DFT results

Crystal & Space group & Theory & Result \\
\hline
Zr-Cr-Ir-Pt compound Zr₆Cr₃Ir₂Pt & Cmmm & PBEsol+DMFT & largest lasting magnetic moment of any d shell in the paramagnetic regime 1.105 μ_B; maximum instantaneous local moment of a d shell 2.283 μ_B; m*/m_band 1.716 \\
FeCuC₅N₆O & I4mm & PBEsol+DMFT & largest lasting magnetic moment of any d shell in the paramagnetic regime 0.740 μ_B; maximum instantaneous local moment of a d shell 1.524 μ_B \\